DFT results

## Ni₂CoSn (F4̄3m, cubic)
GGA-PBEsol results
remark: doubtful; another spin order may be lower
magnetic moment per formula unit: 0.71 μB

## stannite-type Cu₂MnSnS₄
LDA results
remark: other calculations of this phase find no net moment
magnetic moment per formula unit: 4.41 μB

## Zr₈Fe₂Pd (C2/m, monoclinic)
r²SCAN results
magnetic moment per formula unit: 0.00 μB

## LaHf₃As₄ (P6̄m2, hexagonal)
r²SCAN+rVV10 results
magnetic moment per formula unit: 0.00 μB

## Pd₉Zn₉Si₂ (P2₁/c, monoclinic)
r²SCAN results
magnetic moment per formula unit: 0.00 μB

## ZnHfO3 (R3c)
r²SCAN results
magnetic moment per formula unit: 0.00 μB

## Heusler Rh₂MnGe
r²SCAN results
magnetic moment per formula unit: 5.01 μB

## KNa2BiF6 (Pc)
r²SCAN+rVV10 results
magnetic moment per formula unit: 0.00 μB

## Mg₃Dy (Fm3̄m, cubic)
GGA-PBEsol results
remark: not the ground state
magnetic moment per formula unit: 4.67 μB

## CsMgFeSeS2 (Cmcm)
r²SCAN+rVV10 results
magnetic moment per formula unit: 0.00 μB

## Mg2Si (R-3)
r²SCAN results
magnetic moment per formula unit: 0.00 μB

## RuFe₃Ga₄ (P4/mmm, tetragonal)
HSE results
remark: doubtful: it relaxed to a cell whose proportions differ from the given one's by over 8%; another spin order may be lower
magnetic moment per formula unit: 8.37 μB

## YRu₄Sn₆ (I4̄2m, tetragonal)
r²SCAN results
magnetic moment per formula unit: 0.00 μB

## MnFe₃Ni₈ (Fmmm, orthorhombic)
r²SCAN results
remark: another spin order may be lower
magnetic moment per formula unit: 18.25 μB

## Yb2AlSi2 (Immm)
r²SCAN results
magnetic moment per formula unit: 0.00 μB

## Cs₂NaAs₃O₉ (P2₁3, cubic)
r²SCAN results
magnetic moment per formula unit: 0.00 μB

## Mn3Ge (Pm-3m)
r²SCAN results
remark: other calculations of this phase find no net moment
magnetic moment per formula unit: 9.26 μB

## Sc4Hf3S12 (C2/m)
r²SCAN+D4 results
magnetic moment per formula unit: 0.00 μB

## ZrTi₂Ga₄ (I4/mmm, tetragonal)
r²SCAN results
magnetic moment per formula unit: 0.00 μB

## GaAl2SnSe6 (C2/c)
r²SCAN+rVV10 results
magnetic moment per formula unit: 0.00 μB

## CoNi₅ (P2/m, monoclinic)
r²SCAN results
remark: another spin order may be lower
magnetic moment per formula unit: 5.49 μB

## Cr₂FeCo₉N₃ (P3̄m1, trigonal)
GGA-PBEsol results
remark: another spin order may be lower
magnetic moment per formula unit: 20.31 μB

## K₂PtSe₂ (Immm, orthorhombic)
GGA-PBE results
magnetic moment per formula unit: 0.00 μB

## Rb₂As₂P (Fmmm, orthorhombic)
r²SCAN+rVV10 results
magnetic moment per formula unit: 0.00 μB